{"formula": "ScGaSi", "sg": "C2/m", "xc": "r²SCAN", "field gradient Vzz (Sc) [×10²¹ V/m²]": -1.76, "field gradient's asymmetry (Sc)": 0.57, "quadrupole coupling size (Sc) [MHz]": 9.34, "highest NQR line (Sc) [MHz]": 1.93, "field gradient Vzz (Ga) [×10²¹ V/m²]": 4.04, "field gradient's asymmetry (Ga)": 0.01}
{"formula": "tetragonal FeIrNi", "sg": "I4mm, no. 107", "xc": "GGA-PBEsol", "density [g/cm³]": 14.22, "mean distance to the nearest neighbour [Å]": 2.504, "lattice constant a [Å]": 2.610, "lattice constant c [Å]": 10.51, "mean distance from the Ir site to its 12 nearest neighbours [Å]": 2.589}
{"formula": "Ti2PSe2", "case": "atomically thin sheet, 2L, parallel, top-layer Se over bottom-layer P", "xc": "r²SCAN", "density of states within about 0.2 eV of the Fermi level [states/eV per atom]": 0.389}
{"formula": "orthorhombic LaAsTe (102) surface", "sg": "Pnma, no. 62", "case": "half a plane of As termination above As, from the bulk band edges", "xc": "HSE06", "surface ionization energy [eV]": 5.17}
{"formula": "orthorhombic CoIr", "sg": "Pnma, no. 62", "xc": "r²SCAN", "magnetisation [T]": 0.96, "spin polarisation at Fermi level [%]": 2}
{"formula": "cubic Cs2LiPuCl6", "sg": "Fm-3m, no. 225", "xc": "HSE06", "calculated band gap [eV]": 3.61}
{"formula": "cubic LiAg2Ge", "sg": "Fm-3m, no. 225", "xc": "r²SCAN", "plasma energy [eV]": 6.7, "root mean square Fermi speed [×10⁶ m/s]": 1.08, "states of both spins at Fermi level [per eV per atom]": 0.24, "electron phonon coupling lambda": 0.52, "transport electron phonon coupling": 0.52, "phonon energy below which half of the transport coupling lies [meV]": 7.7}
{"formula": "monoclinic FeCo6Pt", "sg": "C2/m, no. 12", "xc": "r2SCAN + spin-orbit coupling", "spin magnetisation [T]": 1.81}
{"formula": "tetragonal MgHfAgIn", "sg": "P4mm, no. 99", "xc": "r²SCAN", "width of hyperbolic range [eV]": 0.00, "mean interband ε2 from 800 to 2500 nm": 34}
{"formula": "tetragonal Fe2AlO4", "sg": "P4122, no. 91", "xc": "r2SCAN+U shifted to the HSE06 gap", "calculated onset above band gap [eV]": 1.79, "onset of direct absorption at 10 per μm [eV]": 3.44, "direct absorption at 589 nm [per μm]": 0.00, "efficiency of an ideal solar cell 0.5 μm thick by direct absorption [%]": 1.3}
{"formula": "hexagonal Sr7LaSi16", "sg": "P6/mmm, no. 191", "xc": "r2SCAN+rVV10", "width of the clear window above the lowest plasmon [eV]": 0.00, "width of the hyperbolic range of photon energy [eV]": 0.00, "chroma C*": 31, "lightness L*": 78, "redness a*": 6, "yellowness b*": 30}
{"formula": "V5CoRu6", "sg": "Cmmm", "xc": "r²SCAN", "mean Bader charge (V) [e]": 1.14, "mean Bader charge (Co) [e]": 0.18, "mean Bader charge (Ru) [e]": -0.98}
{"formula": "VMo3Ga2C2", "sg": "P3m1", "xc": "GGA-PBEsol", "remark": "without LO-TO splitting", "top optical phonon [cm⁻¹]": 670}
{"formula": "monoclinic Ba3V4O13", "sg": "C2/c, no. 15", "xc": "RPBE", "remark": "it relaxed far from the starting structure", "energy of formation [eV per atom]": -2.66}
{"formula": "rhombohedral Ce3VO6", "sg": "R-3, no. 148", "xc": "r2SCAN+U", "net moment [μB per atom]": 0.50}
{"formula": "orthorhombic Sr3Ga3Si2", "sg": "Cmcm, no. 63", "xc": "r²SCAN", "absorption of a small sphere in water (400 to 700 nm) [μm²/μm³]": 14, "absorption of a small sphere in water (700 to 1350 nm) [μm²/μm³]": 6.1}
{"formula": "triclinic PtSi3P2", "sg": "P1, no. 1", "xc": "r²SCAN", "electron mass (at 43° from b) [m_e]": 0.14, "electron mass (at 36° from the normal to the ab plane) [m_e]": 0.26, "electron mass (at 37° from the normal to the ac plane) [m_e]": 1.6}
{"formula": "monoclinic MgIn6Bi", "sg": "C2/m, no. 12", "xc": "r²SCAN", "elastic constant (C11) [GPa]": 49.4, "elastic constant (C12) [GPa]": 33.3, "elastic constant (C13) [GPa]": 21.6, "elastic constant (C22) [GPa]": 55.9, "elastic constant (C23) [GPa]": 34.0, "elastic constant (C33) [GPa]": 56.8}
{"formula": "monoclinic Ac2CuMnO6", "sg": "C2/m, no. 12", "xc": "r2SCAN+U", "log moment slope with log volume": 0.33, "hydrostatic bulk modulus [GPa]": 168}
{"formula": "tetragonal TaRu2Pd", "sg": "P4/mmm, no. 123", "xc": "r²SCAN", "electrons per atom (filled shells, Ta 5d)": 3.8, "band centre from the Fermi level (filled shells, Ta 5d) [eV]": -2.99, "electrons per atom (filled shells, Ru 4d)": 7.3, "band centre from the Fermi level (filled shells, Ru 4d) [eV]": -2.54, "electrons per atom (filled shells, Pd 4d)": 9.0, "band centre from the Fermi level (filled shells, Pd 4d) [eV]": -4.00}
{"formula": "trigonal Ca2MgO3", "sg": "P-3m1, no. 164", "case": "conduction-band electrons", "xc": "HSE06 + spin-orbit coupling", "highest power factor over relaxation time (300 K) [×10¹⁰ W/(m K² s)]": 12, "highest power factor over relaxation time (600 K) [×10¹⁰ W/(m K² s)]": 34, "highest power factor over relaxation time (900 K) [×10¹⁰ W/(m K² s)]": 61}
{"formula": "tetragonal MgZr3Rh2", "sg": "P4mm, no. 99", "xc": "r²SCAN", "states at the Fermi level per eV per atom of its element (Zr 4d)": 0.57, "states at the Fermi level per eV per atom of its element (Rh 4d)": 0.45}
{"formula": "orthorhombic NbRuRhAu", "sg": "Pmmm, no. 47", "xc": "r²SCAN", "elastic constant (C44) [GPa]": 148, "elastic constant (C55) [GPa]": 160, "elastic constant (C66) [GPa]": 162}
{"formula": "monoclinic Ge2VO6", "sg": "C2/c, no. 15", "xc": "r2SCAN+U", "remark": "has imaginary modes", "most imaginary phonon frequency [cm-1]": -51, "highest phonon frequency [cm-1]": 992, "highest longitudinal phonon frequency at gamma [cm-1]": 991}